titanium dioxide (TiO2) in P6222, relaxed from P3221
functional: LDA
energy relative to the P63/mmc structure: -5.14 meV/atom